Calculated properties

[r²SCAN] lanthanum gold zinc germanide (La₂AuZn₄Ge₃) (P4̄m2): imaginary part of the interband dielectric function at 0.5 eV = 45, imaginary part of the interband dielectric function at 0.75 eV = 32, imaginary part of the interband dielectric function at 1 eV = 34, imaginary part of the interband dielectric function at 1.25 eV = 27, imaginary part of the interband dielectric function at 1.5 eV = 26, imaginary part of the interband dielectric function at 2 eV = 25
[r2SCAN with HSE06 band edges] ZrB12 on α-Ga2O3(0001) (remark: this method failed its lab check): Φ_Bn = 1.17 eV, Φ_Bp = 3.46 eV
[r2SCAN+rVV10] rubidium silver cerium chloride (Rb₃Ag₂CeCl₉) (P3̄m1): d_NN(Ag–Cl) = 2.59 angstrom, d_NN(Ce–Cl) = 2.63 angstrom, d_NN(Rb–Cl) = 3.32 angstrom
[r2SCAN+rVV10] Sc₂CI₂ (R3̄m), (0001)-oriented surface: surface IP = 4.87 eV
[r2SCAN+rVV10] C₂₆H₃₆B₁₀O₈ (P1̄): VB1–VB2 splitting = 0.18 eV
[HSE] rubidium plutonium oxide (Rb₆PuO₆) (R3̄): calculated E_g (direct) = 2.72 eV
[r2SCAN+rVV10] a-(Al₂O₃)₀.₄₇(Y₂O₃)₀.₂₇(SiO₂)₀.₂₆₁ (remark: a learned potential made the glass): vibrational specific heat (harmonic, T = 500 K) = 0.761 kJ/(kg K), vibrational specific heat (harmonic, T = 600 K) = 0.797 kJ/(kg K)
[HISS] Y-Nb-Sn compound YNbSn (P4/nmm), (100)-oriented surface, t_film = 10.4 Å: calculated energy band gap = 0.00 eV